- SnPd$_{6}$Sr$_{2}$B (space group R$\bar{3}$m, no. 166): r²SCAN field gradient Vzz (Sr) 2.05 ×10²¹ V/m², field gradient's asymmetry (Sr) 0.00, quadrupole coupling size (Sr) 15.1 MHz, highest NQR line (Sr) 2.52 MHz, field gradient Vzz (Pd) -5.58 ×10²¹ V/m², field gradient's asymmetry (Pd) 0.51
- Sn$_{2}$O$_{4}$C (space group P2$_{1}$2$_{1}$2$_{1}$, no. 19): HSE06 calculated band gap 4.12 eV
- In$_{4}$AsSe (space group P$\bar{3}$m1, no. 164), spin-orbit: if heavy: r²SCAN resistivity at 300 K of a square wire 8 nm wide in r2SCAN, with any correction for spin-orbit coupling 45.2 μΩ cm
- Li2SmTmSe4 (space group P2/m): r²SCAN electrons per atom (filled shells, Sm 5d) 1.9, electrons per atom (filled shells, Tm 5d) 1.8, electrons per atom (filled shells, Se 4p) 4.9, band centre from the valence band top (filled shells, Se 4p) -1.87 eV
- MnAg$_{2}$F$_{6}$ (space group C2/m, no. 12), O dopant on a F site (OF) (site 2 of 2), 16.7% O doping: PBEsol+U net spin moment of the cell 2 μB, largest spin moment on one atom 2.900 μB
- Ag$_{4}$Ba$_{4}$Li$_{2}$K$_{2}$Po$_{3}$Te$_{9}$ (space group Pmm2, no. 25), wavelength: 633, thickness: 10: PBEsol, for the best-conducting or the mean polarisation energy of the lowest plasmon for the best-conducting or the mean polarisation 1.87 eV
- V$_{2}$MgO$_{2}$F$_{6}$ (space group P1, no. 1): r²SCAN+U mean Bader charge (Mg) 1.80 e, mean Bader charge (V) 2.30 e, mean Bader charge (O) -0.91 e, mean Bader charge (F) -0.76 e
- C$_{12}$H$_{8}$N$_{2}$O$_{4}$S$_{3}$ (space group P2$_{1}$2$_{1}$2, no. 18): r²SCAN+rVV10 energy above hull 447 meV/atom, cohesive energy 4.91 eV/atom, density 1.75 g/cm³